Calculated properties

According to GGA-PBEsol, Cd5ZnSeS3Te2 [Cm] has a volume of the conventional unit cell (24 atoms) of 652.9 Å³.